DFT results

rhombohedral CoIr₂Zr₄ (space group R3̄m), +2% (0001) biaxial strain | PBEsol+DMFT | max. long-lived d moment (PM state): 0.712 Bohr magnetons | max. d-shell μ_inst: 1.566 Bohr magnetons | m*/m_band: 1.546
triclinic ZnAu₃Pd₂ (space group P1̄) | r2SCAN meta-GGA | heat of formation: -0.22 eV atom⁻¹
LaAuIn4 (space group Cmcm) | r2SCAN meta-GGA | density of states at the Fermi level: 0.38 per eV per atom
NaMgMnCl6 (space group C2/c) | HSE06 hybrid DFT | calculated band gap E_g: 1.82 eV
tetragonal Co₂TiGe (space group I4/mmm) | SOGGA11 | volume: 13.1 Å³/atom
SnCl2·2H2O (space group P21/c) | r²SCAN+rVV10 | principal EFG component V_zz at the Sn site: -17.5 ×10²¹ V/m² | EFG asymmetry (Sn): 0.36
orthorhombic Al₄AgRhY₂ (space group Amm2) | r2SCAN meta-GGA | C11: 145 GPa | C12: 89.0 GPa | C13: 39.9 GPa | C22: 174 GPa | C23: 71.7 GPa | C33: 136 GPa
tetragonal Cu₂La₂O₂TeS (space group P4mm) | r2SCAN meta-GGA | 298 K rms displacement ⟨u_c²⟩^(1/2) of tellurium atoms: 0.107 Å | Te RMS displacement ⊥ c at 298 K: 0.096 Å | 298 K rms displacement ⟨u_c²⟩^(1/2) of sulfur atoms: 0.101 Å | S RMS displacement ⊥ c at 298 K: 0.114 Å
Cu2HgSiTe3Se (space group Cm), Cr on Cu's site | HSE06 hybrid DFT | ε(+/0) − E_v: 0.36 eV | E_c − ε(+/0): 0.35 eV
monoclinic ZnSrF₅ (space group C2/c) | HSE06 hybrid DFT | calculated direct band gap: 1.42 eV
orthorhombic Ga₂Ni₂Sr (space group Fddd) | DFT (PBEsol) | heat of formation: -0.41 eV atom⁻¹
tetragonal Cu₄IrY₅ (space group P4/mmm) | r2SCAN meta-GGA | Y 4d partial density of states at the Fermi level per eV per Y atom: 0.72 | Ir 5d partial density of states at the Fermi level per eV per Ir atom: 0.82 | Cu 3d partial density of states at the Fermi level per eV per Cu atom: 0.10
Ho6CoTe2 (space group P-62m) | r²SCAN+rVV10 | number of 5d electrons per holmium atom in filled states: 2.2 | Ho 5d-band center vs. E_F (occupied states): -1.77 eV | number of 3d electrons per cobalt atom in filled states: 7.9 | Co 3d-band center vs. E_F (occupied states): -1.83 eV | number of 5s electrons per tellurium atom in filled states: 1.6 | Te 5s-band center vs. E_F (occupied states): -12.66 eV
Pt7In3 (space group C2/m) | r2SCAN meta-GGA | color coordinate L*: 82 | a*: 0.00 | CIELAB yellow-blue coordinate b*: 3 | CIELAB chroma: 3
P-43m Cu3TaSe4(110) on R-3c LaAlO3(10-14) | r²SCAN+rVV10 | shortest film–substrate distance: 1.94 Å
trigonal AlGa₄InN₆ (space group P3m1) | PET-OMAD-S (machine-learned potential) (remark: without LO-TO splitting) | highest-frequency Γ mode without LO–TO splitting: 746 1/cm
orthorhombic Bi₄RhNiBa₂ (space group Amm2) | r²SCAN+rVV10 | width of the photon-energy range with hyperbolic dispersion: 0.00 eV | mean imaginary dielectric constant ε₂ due to interband transitions at wavelengths of 800 to 2500 nm: 30
tetragonal NbTiHf₂N (space group P4/mmm) | r2SCAN meta-GGA | shortest Ti–N bond length: 2.04 Å | shortest Hf–N bond length: 2.25 Å | shortest Hf–Nb bond length: 3.04 Å
tetragonal Mo₃Ta₅ (space group P4/mmm) | r2SCAN meta-GGA | heat of formation: -0.17 eV atom⁻¹
triclinic Ti₂Ba₅N₆ (space group P1̄) | r2SCAN meta-GGA | first moment of the normalized barium partial phonon density of states: 95 1/cm | first moment of the normalized titanium partial phonon density of states: 348 1/cm | first moment of the normalized nitrogen partial phonon density of states: 379 1/cm
monoclinic AlBi₂S₄Cl (space group C2/m) | r²SCAN+rVV10 | heat of formation: -0.84 eV atom⁻¹
monoclinic C₆H₆O₂S (space group P2₁/c) | r²SCAN+rVV10 | number of 3p electrons per sulfur atom in filled states: 4.4 | occupied S 3p band centre relative to the VBM: -1.37 eV
orthorhombic Am₃LaN₄ (space group Cmmm) | r2SCAN meta-GGA | heat of formation: -1.33 eV atom⁻¹
monoclinic Au₂P₃ (space group C2/m), mobile holes (h⁺) | HSE06 with spin–orbit coupling | Seebeck coefficient at 600 K and a carrier concentration of 1e+18 cm⁻³: -14 uV/K | Seebeck coefficient at 600 K and a carrier concentration of 1e+19 cm⁻³: 12 uV/K | Seebeck coefficient at 600 K and a carrier concentration of 1e+20 cm⁻³: 117 uV/K | Seebeck coefficient at 600 K and a carrier concentration of 1e+21 cm⁻³: 45 uV/K